Computed values

- amorphous niobium titanium oxide (Ti/(Nb+Ti) = 0.47): r2SCAN+rVV10 (remark: a learned potential made the glass) electronic dielectric constant 4.98, static dielectric constant 27.3
- a-Si0.361C0.295N0.344:H (39 at.% H, 2.007 g/cc): r2SCAN+rVV10 (remark: a learned potential made the glass) electronic dielectric constant 3.71, static dielectric constant 5.75
- amorphous silicon magnesium boron oxide (Mg/(Si+Mg+B) = 0.4, B/(Si+Mg+B) = 0.06): r2SCAN+rVV10 (remark: a learned potential made the glass) electronic dielectric constant 2.42, static dielectric constant 6.09
- amorphous Ti38Ba31Nb31 oxide: r2SCAN+rVV10 (remark: a learned potential made the glass) electronic dielectric constant 4.03, static dielectric constant 18.9
- amorphous hafnium tantalum zirconium lead oxide (Ta/(Hf+Ta+Zr+Pb) = 0.17, Zr/(Hf+Ta+Zr+Pb) = 0.17, Pb/(Hf+Ta+Zr+Pb) = 0.05): r2SCAN+rVV10 (remark: a learned potential made the glass) electronic dielectric constant 4.46, static dielectric constant 21.9
- amorphous Si76Sr24 oxide: r2SCAN+rVV10 (remark: a learned potential made the glass) electronic dielectric constant 2.40, static dielectric constant 6.46
- amorphous hafnium lanthanum barium oxide (La/(Hf+La+Ba) = 0.18, Ba/(Hf+La+Ba) = 0.05): r2SCAN+rVV10 (remark: a learned potential made the glass) electronic dielectric constant 4.18, static dielectric constant 20.0
- amorphous boron aluminum silicon oxide (Al/(B+Al+Si) = 0.32, Si/(B+Al+Si) = 0.25): r2SCAN+rVV10 (remark: a learned potential made the glass; the cells have voids) electronic dielectric constant 2.29, static dielectric constant 4.61
- amorphous lanthanum gallium niobium oxide (Ga/(La+Ga+Nb) = 0.37, Nb/(La+Ga+Nb) = 0.2): r2SCAN+rVV10 (remark: a learned potential made the glass) electronic dielectric constant 3.99, static dielectric constant 19.4
- amorphous zinc gallium zirconium indium oxide (Ga/(Zn+Ga+Zr+In) = 0.25, Zr/(Zn+Ga+Zr+In) = 0.2, In/(Zn+Ga+Zr+In) = 0.06): r2SCAN+rVV10 (remark: a learned potential made the glass) electronic dielectric constant 4.01, static dielectric constant 15.2
- a-Ge–S (35 at.% Ge and 65 at.% S): r2SCAN+rVV10 (remark: a learned potential made the glass) electronic dielectric constant 4.78, static dielectric constant 7.24
- a-Si0.798N0.202:H (16 at.% H, 2.361 g/cc): r2SCAN+rVV10 (remark: a learned potential made the glass) electronic dielectric constant 12.9, static dielectric constant 15.6
- amorphous indium hafnium zirconium oxide (Hf/(In+Hf+Zr) = 0.26, Zr/(In+Hf+Zr) = 0.24): r2SCAN+rVV10 (remark: a learned potential made the glass) electronic dielectric constant 4.43, static dielectric constant 20.5
- amorphous lanthanum magnesium oxide (Mg/(La+Mg) = 0.25): r2SCAN+rVV10 (remark: a learned potential made the glass) electronic dielectric constant 4.07, static dielectric constant 25.3
- a-SiCaON (26.2 at.% Si, 13.5 at.% Ca, 48.8 at.% O and 11.4 at.% N): r2SCAN+rVV10 (remark: a learned potential made the glass) electronic dielectric constant 2.86, static dielectric constant 8.25
- amorphous Si68Mg26B6 oxynitride with 45% N: r2SCAN+rVV10 (remark: a learned potential made the glass) electronic dielectric constant 3.06, static dielectric constant 7.70
- a-Si:H (40 at.% H, 2.170 g/cc): r2SCAN+rVV10 (remark: a learned potential made the glass) electronic dielectric constant 11.3, static dielectric constant 13.3
- amorphous lanthanum hafnium zirconium tellurium oxide (Hf/(La+Hf+Zr+Te) = 0.31, Zr/(La+Hf+Zr+Te) = 0.05, Te/(La+Hf+Zr+Te) = 0.05): r2SCAN+rVV10 (remark: a learned potential made the glass) electronic dielectric constant 4.27, static dielectric constant 23.6
- amorphous zinc gallium oxide (Ga/(Zn+Ga) = 0.24): r2SCAN+rVV10 (remark: a learned potential made the glass) electronic dielectric constant 3.99, static dielectric constant 12.9
- a-SiN (atomic ratio Si:N = 54:46, 2.952 g/cc): r2SCAN+rVV10 (remark: a learned potential made the glass) electronic dielectric constant 7.16, static dielectric constant 12.4
- amorphous bismuth tantalum tungsten oxide (Ta/(Bi+Ta+W) = 0.22, W/(Bi+Ta+W) = 0.13): r2SCAN+rVV10 (remark: a learned potential made the glass) electronic dielectric constant 4.85, static dielectric constant 31.1
- amorphous zinc magnesium zirconium oxide (Mg/(Zn+Mg+Zr) = 0.15, Zr/(Zn+Mg+Zr) = 0.11): r2SCAN+rVV10 (remark: a learned potential made the glass) electronic dielectric constant 3.99, static dielectric constant 13.5
- amorphous hafnium yttrium titanium oxide (Y/(Hf+Y+Ti) = 0.35, Ti/(Hf+Y+Ti) = 0.21): r2SCAN+rVV10 (remark: a learned potential made the glass) electronic dielectric constant 4.44, static dielectric constant 21.8
- amorphous silicon niobium lanthanum oxide (Nb/(Si+Nb+La) = 0.27, La/(Si+Nb+La) = 0.05): r2SCAN+rVV10 (remark: a learned potential made the glass; the cells have voids) electronic dielectric constant 2.63, static dielectric constant 6.29